Calculated properties

Compound & Symmetry & Case & Functional & Remark & Result & experimental value \\
\hline
ZnCl2 & - & sheet, +1.5% equibiaxial in-plane strain & HSEsol & - & calculated band gap 6.10 eV & - \\
tetragonal MgRh2In & #123 & - & HSE & - & heat of formation -0.74 eV atom⁻¹ & - \\
trigonal Mg4ZnO4(OH)2 & #164 & - & r²SCAN+rVV10 shifted to the HSE06 gap & - & refractive index for 589 nm light polarised normal to the c axis 1.71; index of refraction along c at a wavelength of 589 nm 1.73 & - \\
pyrite-type MgTe2 & - & - & r²SCAN+SOC & - & ni(900 K) 7.1e+16 cm⁻³ & - \\
orthorhombic BaGe2O5 & #64 & - & r²SCAN & - & heat of formation -2.24 eV atom⁻¹ & - \\
YRh4In3 & P4/mmm & - & r²SCAN & - & calculated band gap 0.00 eV & - \\
hexagonal NdP3O9·3H2O & #174 & - & HSE & 4f levels left out & calculated band gap 7.35 eV & - \\
monoclinic PrHo3S6 (30-1) & #11 & top layer S, then 2 S, from the bulk band edges & HSE & 4f levels left out & VBM depth below vacuum 6.69 eV & - \\
GaAl2As2Sb & Imm2 & +1.2% biaxial strain in the (010) plane & r²SCAN & without LO-TO splitting & maximum zone-center phonon frequency (no LO-TO splitting) 347 cm⁻¹ & - \\
matlockite-type BaClF & #129 & - & r²SCAN shifted to the HSE06 gap & - & refractive index in the long-wavelength limit 1.68; high-frequency dielectric constant ε∞ 2.83; refractive index at a wavelength of 589 nm 1.70; optical birefringence (λ → ∞) 0.011; optical birefringence at 589 nm 0.012; Abbe coefficient 57 & refractive index 1.64 (tetragonal, at 589 nm) \\
tetragonal CaAg2TiS4 & #121 & - & r²SCAN & - & frequency of the strongest Raman-active phonon 376 cm⁻¹; percent of the area under the Raman spectrum due to the strongest band 40; scattering efficiency per unit path length and solid angle of the strongest Raman peak 3000 ×10⁻⁹ per cm per sr; combined scattering efficiency of all Raman-active modes 7500 ×10⁻⁹ per cm per sr; average electronic contribution to the dielectric constant 6.45 & - \\
rhombohedral Sr6YAl(BO3)6 & #148 & vacant B site (Va_B) & r²SCAN with HSE06 band edges & - & zero-phonon line for electron capture in charge state -2 3.56 eV; reorganization energy for electron capture by the q = -2 defect 1.38 eV; ⟨ħω⟩ (e⁻ capture, initial q = -2) 50 meV; Huang–Rhys factor (lower bound) for electron capture in the -2 charge state 27.4; classical electron capture barrier for charge state -2 0.86 eV; luminescence peak if a centre of charge -2 captures an electron radiatively 2.18 eV & - \\